We ran PBEsol on TiVWFeCo8 (Cm) and found that its density of states within about 0.4 eV of the Fermi level is 1.214 states/eV per atom and its energy of mixing from TiVWCo9 and TiVWFe9 in the R3m structure is 3.498 meV/atom.
We ran r2SCAN on IrPd (Fddd) and found that its density of states within about 0.4 eV of the Fermi level is 1.093 states/eV per atom, its shear modulus (Hill average) is 122.2 GPa, its Young's modulus (Hill average) is 320.6 GPa, its Poisson's ratio (Hill average) is 0.311, its longitudinal speed of sound in a polycrystal is 5.091 km/s and its transverse speed of sound in a polycrystal is 2.665 km/s.
When Ag9Cu3Sn4 (Pm) is calculated with HSE06 (remark: doubtful), the density of states within about 0.4 eV of the Fermi level is 0.246 states/eV per atom.
We ran HSE12s on a lithium atom occupying a zinc lattice site in NbIrZn (P-62m) (sublattice concentration 1/9) and found that its density of states within about 0.4 eV of the Fermi level is 0.485 states/eV per atom.
When Hf substituting for Zr (14-fold site) in Zr6RuBi2 (P31m) (1 in 18) is calculated with WC, the density of states within about 0.4 eV of the Fermi level is 0.933 states/eV per atom.
When Hf4Zr4Mo3WIr4 (P-43m) (+3% biaxial strain in the (001) plane) is calculated with r²SCAN-L, the density of states within about 0.4 eV of the Fermi level is 0.860 states/eV per atom.
When Si₂GeP₄ (Imma) is calculated with r²SCAN+rVV10, the density of states within about 0.4 eV of the Fermi level is 0.359 states/eV per atom and the energy of mixing from Ge3P4 and Si3P4 in the Fd-3m structure is 25.92 meV/atom.
We ran PBEsol on hcp Zn and found that its density of states within about 0.4 eV of the Fermi level is 0.248 states/eV per atom, its Drude plasma energy (mean over directions) is 8.721 eV, its Drude plasma energy (in the basal plane) is 7.990 eV, its Drude plasma energy (along c) is 10.02 eV, its resistivity times mean free path, ρλ (mean over directions) is 8.895 10⁻¹⁶ Ω m² and its resistivity times mean free path, ρλ (in the basal plane) is 10.23 10⁻¹⁶ Ω m². In the lab, it shows a plasma energy of 10 eV.
We ran r2SCAN on a neutral niobium vacancy defect in YNbN₂ (Pnma) (32-atom host supercell) and found that its density of states within about 0.4 eV of the Fermi level is 0.266 states/eV per atom.
We ran WC on ordered Zr₀.₅Ti₀.₅Co₂ (F-43m) and found that its density of states within about 0.4 eV of the Fermi level is 1.326 states/eV per atom.
When Nb substituting for Ta in Ti3TaIn2C2 (P3m1) (1 in 4) is calculated with r2SCAN, the density of states within about 0.4 eV of the Fermi level is 0.354 states/eV per atom.
We ran vdW-DF2 on ScCu₂Si (Cmcm) and found that its density of states within about 0.4 eV of the Fermi level is 0.466 states/eV per atom.
We ran LDA on a neutral zinc vacancy defect in Sc₂ZrZn (P4/mmm) (32-atom host supercell) and found that its density of states within about 0.4 eV of the Fermi level is 1.155 states/eV per atom.
When CoPt₂Ni₈ (C2/m) is calculated with PBEsol, the density of states within about 0.4 eV of the Fermi level is 1.380 states/eV per atom, the spin polarisation near the Fermi level is -57.51 % and the largest spin moment on one atom is 1.884 μB.
We ran PBEsol on Cu4Ge2Se3S3 (Pmm2) (Pmm2 order with 50% unlike pairs) and found that its density of states within about 0.4 eV of the Fermi level is 0.346 states/eV per atom and its energy relative to the Pmm2 order with 56% unlike pairs is 58.10 meV/atom.
When Hf2TiNi4Ge4 (Immm) (-0.8% uniaxial strain along [010]) is calculated with HSE06, the density of states within about 0.4 eV of the Fermi level is 0.265 states/eV per atom, the energy relative to the unstrained cell is 0.583 meV/atom and the uniaxial stress, positive in tension is -1.641 GPa.
We ran HSE06 on Fe₅Co₆In (Immm) (+1.6% (001) biaxial strain, out-of-plane dimension fixed) and found that its density of states within about 0.4 eV of the Fermi level is 0.186 states/eV per atom, its spin polarisation near the Fermi level is 24.22 % and its largest spin moment on one atom is 3.277 μB.
When Zn substituting for Ga in Ag2GaGeTe4 (I-4) (1 in 4) is calculated with r²SCAN+rVV10, the density of states within about 0.4 eV of the Fermi level is 0.305 states/eV per atom.
We ran optB86b-vdW on Al₂Pt (I4/mcm) (with the lattice vectors of Al₂Cu) and found that its density of states within about 0.4 eV of the Fermi level is 0.315 states/eV per atom.
When I substituting for Te in Pd2BiTe3 (P-3m1) (1 in 18) is calculated with HSE06, the density of states within about 0.4 eV of the Fermi level is 0.400 states/eV per atom.
We ran r²SCAN+rVV10 on ScFe₈Al₃ (P3m1) and found that its density of states within about 0.4 eV of the Fermi level is 0.673 states/eV per atom, its spin polarisation near the Fermi level is -29.42 % and its largest spin moment on one atom is 2.524 μB.
When Ge3TaC (Pm-3m) is calculated with PBEsol, the density of states within about 0.4 eV of the Fermi level is 0.759 states/eV per atom and the highest zone-centre vibration of the computed cell is 380.5 cm⁻¹.
When Pb substituting for Ga in Co7Ga (Fm-3m) (1 in 4) is calculated with LDA, the density of states within about 0.4 eV of the Fermi level is 1.544 states/eV per atom, the spin polarisation near the Fermi level is -52.60 %, the net spin moment of the cell is 38.71 μB and the largest spin moment on one atom is 1.494 μB.
We ran N12 on IrGa4Al (I4/mcm) (-1.2% biaxial strain in the (001) plane) and found that its density of states within about 0.4 eV of the Fermi level is 0.365 states/eV per atom, its energy relative to the unstrained cell is 3.217 meV/atom and its mean in-plane stress, positive in tension is -2.588 GPa.
When Fe7Co5PtNi (P4mm) (at 10 GPa) is calculated with OFR2, the density of states within about 0.4 eV of the Fermi level is 0.809 states/eV per atom, the spin polarisation near the Fermi level is -64.61 % and the largest spin moment on one atom is 2.896 μB.
We ran HSE06 on SrCuTeO₆ (P312) (remark: doubtful: the run may have ended in a false, metastable or unconverged electronic or spin state) and found that its density of states within about 0.4 eV of the Fermi level is 0.225 states/eV per atom, its spin polarisation near the Fermi level is 100 % and its largest spin moment on one atom is 0.755 μB.
When FeCo5Al6 (Cmmm) is calculated with HSE06, the density of states within about 0.4 eV of the Fermi level is 0.143 states/eV per atom.
We ran HSE06 on a selenium atom occupying a sulfur lattice site in NaCl-type ScS (12.5% Se-doped) and found that its density of states within about 0.4 eV of the Fermi level is 0.356 states/eV per atom.
When ZrTaSi (P4/nmm) is calculated with LDA, the density of states within about 0.4 eV of the Fermi level is 0.497 states/eV per atom.
When ordered NbWGe₁.₅Si₂.₅ (Pmm2) is calculated with TM, the density of states within about 0.4 eV of the Fermi level is 0.271 states/eV per atom.
When a neutral Rh-on-Cu antisite (next to 8 Cu, 2 Pd and 2 Rh) in RhPdCu6 (P4/mmm) (32-atom cell) is calculated with OFR2, the density of states within about 0.4 eV of the Fermi level is 0.745 states/eV per atom.
When ZrTi2O (Cmmm) is calculated with LDA, the density of states within about 0.4 eV of the Fermi level is 0.655 states/eV per atom.